Simulation summary

La6As3P2Se (C2/m)
functional: r2SCAN+rVV10
cell volume V (24 atoms): 686.2 Å³
volume per atom: 28.59 Å³

BeBrCl (Cmc2_1)
functional: rev-vdW-DF2
cell volume V: 269.3 Å³
number of atoms in the cell: 12